DFT results

crystal & symmetry & case & method & remark & result \\
\hline
amorphous Y$_{2}$O$_{3}$/Al$_{2}$O$_{3}$-doped SiO$_{2}$ (7.4 mol% Y$_{2}$O$_{3}$ and 6.2 mol% Al$_{2}$O$_{3}$) & - & - & r2SCAN with HSE06's shift & a learned potential made the glass & theoretical Tauc gap 6.627 eV; refractive index at 633 nm 1.561 \\
spinel zinc indate & - & - & DFT (r2SCAN) & - & density 6.71 g/cm³; energy above competing phases 33 meV/atom; cohesive energy 4.28 eV/atom \\
MoNbBa$_{2}$O$_{6}$ & I4$_{1}$/amd, no. 141 & double counting: following, bands: r2scan, kelvin: 600 & r2SCAN+DMFT at 600 K & - & magnetic ions' share of the states at the poorer edge of the gap by DMFT, taken as 0 if there is no gap or a wide band sets it 46 % \\
PtRu & Pmmn, no. 59 & - & hybrid DFT (HSE06) & - & theoretical band gap 0.00 eV \\
Ba$_{2}$YNbO$_{6}$ (BYNO) & I4/m, no. 87 & - & DFT (r2SCAN) & - & vibrational free energy (50 K) 52 meV/atom; vibrational free energy (100 K) 49 meV/atom; vibrational free energy (200 K) 35 meV/atom; vibrational free energy (298 K) 12 meV/atom; vibrational free energy (600 K) -96 meV/atom; vibrational free energy (1000 K) -296 meV/atom \\
ordered Rb$_{1.5}$K$_{0.5}$S & P-4m2 & - & r2SCAN+rVV10 & - & mean phonon frequency (Rb) 76 cm-1; mean phonon frequency (K) 103 cm-1; mean phonon frequency (S) 154 cm-1 \\
CBrN & Pmmn, no. 59 & biaxial ε$_{∥}$ = +1.6%, (010) plane & HSE06+D3 & - & theoretical band gap 6.49 eV \\
Ag$_{4}$SF$_{3}$ & P2/c, no. 13 & - & DFT (r2SCAN) & - & reflectance (450 nm) 17 %; reflectance (550 nm) 16 %; reflectance (633 nm) 16 %; reflectance (650 nm) 15 % \\
Au$_{3}$CuRb$_{4}$O$_{8}$ & Cm, no. 8 & at 0.5 GPa & DFT (r2SCAN) & - & volume 20.7 Å³/atom \\
AgBi2RhO6 & R3 & - & DFT (r2SCAN) & - & electrons per atom (filled shells, Rh 4d) 7.1; band centre from the valence band top (filled shells, Rh 4d) -2.93 eV; electrons per atom (filled shells, O 2p) 4.9; band centre from the valence band top (filled shells, O 2p) -3.86 eV \\
GaFe$_{14}$Ti & Cmmm, no. 65 & - & DFT (r2SCAN) & - & net moment 2.13 μB/atom \\
Pt$_{2}$FeW & I4/mmm, no. 139 & (1 0 0) face, 3.8 Å thin film & vdW-DF-C09 & - & density of states within about 0.2 eV of the Fermi level 0.884 states/eV per atom; spin polarisation near the Fermi level -14.37 %; largest spin moment on one atom 2.671 μB \\
CuAs$_{2}$O$_{6}$ & C2/m, no. 12 & evaluated at temperature T = 300 K & DFT (r2SCAN) & - & frequency below which heat is carried (50%) 88 cm-1; frequency below which heat is carried (90%) 281 cm-1 \\
ZrNaRbO$_{3}$ & C2/c, no. 15 & - & DFT (r2SCAN) & - & electron density of states mass 0.53 m_e; effective density of conduction states at 300 K 9.7e+18 per cm³; distance to the next conduction band 0.67 eV; hole mass 3.4 m_e; hole density of states mass 9.2 m_e; effective density of valence states at 300 K 7e+20 per cm³ \\
BiZrSc & I4/mmm, no. 139 & - & LDA (VWN) & - & theoretical band gap 0.00 eV \\
Rh$_{4}$NiFe & Pmmm, no. 47 & - & DFT (r2SCAN) & - & magnetisation 0.055 T; spin polarisation at Fermi level 2 % \\
IrNiTiMg & F$\bar{4}$3m, no. 216 & - & DFT (r2SCAN) & - & site moments (Ti) 0.04 μB; site moments (Ni) 0.42 μB; site moments (Ir) 0.10 μB \\
Ga$_{2}$Co$_{2}$SrB & P4/mmm, no. 123 & - & DFT (r2SCAN) & - & absorption of a small sphere in water (400 to 700 nm) 14 μm²/μm³; absorption of a small sphere in water (700 to 1350 nm) 8.7 μm²/μm³ \\
C$_{16}$H$_{14}$N$_{4}$OS & P$\bar{1}$, no. 2 & - & r2SCAN+rVV10 & - & field gradient Vzz (O) -14.2 ×10²¹ V/m²; field gradient's asymmetry (O) 0.10; quadrupole coupling size (O) 8.78 MHz; highest NQR line (O) 2.63 MHz; field gradient Vzz (S) -21.9 ×10²¹ V/m²; field gradient's asymmetry (S) 0.94 \\
Sc3S4 & I4/mmm & - & DFT (r2SCAN) & - & wavelength (dip in reflectance) 730 nm; reflectance (dip in reflectance) 11 % \\
Au$_{2}$Ag$_{2}$Pt & P$\bar{1}$, no. 2 & - & DFT (r2SCAN) & - & electrons per atom (filled shells, Pt 5d) 9.2; band centre from the Fermi level (filled shells, Pt 5d) -2.46 eV; electrons per atom (filled shells, Ag 4d) 9.9; band centre from the Fermi level (filled shells, Ag 4d) -4.51 eV; electrons per atom (filled shells, Au 5d) 9.8; band centre from the Fermi level (filled shells, Au 5d) -4.26 eV \\
Sr$_{3}$Te$_{2}$S & I4/mmm, no. 139 & N on the Te site (N$_{\mathrm{Te}}$) & hybrid DFT (HSE06) & - & transition level above valence band (0/-1) 1.19 eV; transition level below conduction band (0/-1) 1.31 eV \\
Ca$_{4}$NaB$_{3}$N$_{6}$ & Im$\bar{3}$m, no. 229 & - & DFT (r2SCAN) & - & shear modulus 51 GPa; Young's modulus 130 GPa \\
amorphous SnO$_{2}$-Ga$_{2}$O$_{3}$-ZnO-Al$_{2}$O$_{3}$ (27.3 mol% ZnO, 13.7 mol% Ga$_{2}$O$_{3}$ and 10.6 mol% Al$_{2}$O$_{3}$, balance SnO$_{2}$) & - & - & r2SCAN+rVV10 & a learned potential made the glass & density 5.64 g/cm³ \\
Ni$_{5}$Pt$_{4}$Mn & P4/m, no. 83 & - & SevenNet-0 (machine-learned potential) & - & volume 13.0 Å³/atom \\
sulfur replacing germanium or silicon at the interface of NiSi$_{0.5}$Ge$_{0.5}$(10$\bar{1}$) on Si$_{0.5}$Ge$_{0.5}$(111) & - & 1.88·10¹⁴ at./cm² & hybrid DFT (HSE06) & another sort of site lies lower; an idealized interface; the same calculation in r2SCAN failed its lab check & electron barrier 0.37 eV; hole barrier 0.55 eV \\
C15 Rh$_{2}$Eu & - & (3 1 1) face, top layer Eu, then 3 Rh & DFT (r2SCAN) & - & work function 3.19 eV \\
C$_{30}$H$_{30}$CoF$_{6}$N$_{6}$O$_{2}$ & P$\bar{1}$, no. 2 & - & r2SCAN+rVV10 & - & nearest neighbours (H–C) 1.08 Å; nearest neighbours (C–O) 1.28 Å; nearest neighbours (N–C) 1.34 Å; nearest neighbours (C–F) 1.35 Å; nearest neighbours (Co–O) 2.03 Å \\
Ga$_{4}$RuNiY$_{2}$ & Amm2, no. 38 & - & DFT (r2SCAN) & - & colour CIELAB (L*) 77; colour CIELAB (a*) 0.00; colour CIELAB (b*) 6; colour CIELAB (C*) 6 \\
Ru$_{4}$TaSc$_{3}$ & I4/mmm, no. 139 & - & DFT (r2SCAN) & - & mean interband ε2 from 800 to 2500 nm 13 \\
NiTaB & Cmcm, no. 63 & (0 1 0) face, top layer Ni, then Ta & DFT (r2SCAN) & - & outer atoms move out from slab middle (Ni) -0.04 Å \\
Sr$_{10}$As$_{4}$O$_{3}$ & I4/mmm, no. 139 & - & r2SCAN+rVV10 & - & bulk modulus 49 GPa \\